Computed values

## trigonal Cs₂CoS₂F in P-3m1, no. 164
DFT-LDA results
cell volume V: 123.6 Å³
number of formula units Z: 1

## orthorhombic Ca₅Pd₄ intermetallic in Pnma, no. 62
DFT (r2SCAN) results
cell volume V: 872.6 Å³
number of atoms in the cell: 36

## orthorhombic Ta₂NbVN₄ (tantalum niobium vanadium nitride) in Pmm2, no. 25
hybrid DFT (HSE06) results
cell volume V (8 atoms): 81.11 Å³
volume per atom: 10.14 Å³

## monoclinic barium azide in P2₁/m, no. 11
BLYP results
cell volume V: 246.4 Å³
number of atoms in the cell: 14

## monoclinic WVS₄ (tungsten vanadium sulfide) in Cm, no. 8
r²SCAN+D3(BJ) results
cell volume V (12 atoms): 208.4 Å³
volume per atom: 17.37 Å³

## cubic TiMo intermetallic in Pm-3m, no. 221
DFT (r2SCAN) results
cell volume V (Z = 1): 31.48 Å³

## L10 AuCu
DFT (PBEsol) results
cell volume V (Z = 1): 28.43 Å³

## C15 NpRu₂
DFT (PBEsol) results
cell volume V: 397.3 Å³
number of atoms in the cell: 24

## Na2FeOsO6 in P21/c
r²SCAN+U results
cell volume V: 217.0 Å³
number of formula units Z: 2

## ScVSi2 in Pmc21
PET-MAD-S 1.6 (machine-learned potential) results
cell volume V (8 atoms): 122.2 Å³
volume per atom: 15.27 Å³

## tetragonal gallium(III) phosphide in P4₂/mnm, no. 136
PET-OMat-S (machine-learned potential) results
cell volume V (Z = 4): 176.3 Å³

## triclinic Mn₄AlW₂SiO₁₂ in P-1, no. 2
r²SCAN+U results
cell volume V: 200.6 Å³
number of atoms in the cell: 20
volume per atom: 10.03 Å³